First-principles data

nickel chromium fluoride (NiCrF6) (space group R-3, no. 148)
functional: r²SCAN+U
elastic stiffness constant C11: 74.7 GPa
elastic stiffness constant C12: -9.3 GPa
elastic stiffness constant C13: 31.6 GPa
elastic stiffness constant C33: 111 GPa
elastic stiffness constant C44: 57.3 GPa
elastic stiffness constant C14: -24.8 GPa

Sr6RhPd (space group Amm2)
functional: r²SCAN+rVV10
elastic stiffness constant C11: 30.7 GPa
elastic stiffness constant C12: 17.1 GPa
elastic stiffness constant C13: 10.2 GPa
elastic stiffness constant C22: 48.1 GPa
elastic stiffness constant C23: 15.6 GPa
elastic stiffness constant C33: 29.5 GPa

Eu5Sn3H (space group I4/mcm)
functional: r2SCAN
elastic stiffness constant C11: 78.8 GPa
elastic stiffness constant C12: 17.1 GPa
elastic stiffness constant C13: 25.0 GPa
elastic stiffness constant C33: 47.1 GPa
elastic stiffness constant C44: 30.6 GPa
elastic stiffness constant C66: 28.5 GPa

C5H4NI (space group Fdd2, no. 43)
functional: r²SCAN+rVV10
elastic stiffness constant C11: 15.7 GPa
elastic stiffness constant C12: 7.9 GPa
elastic stiffness constant C13: 5.5 GPa
elastic stiffness constant C22: 10.9 GPa
elastic stiffness constant C23: 8.0 GPa
elastic stiffness constant C33: 64.4 GPa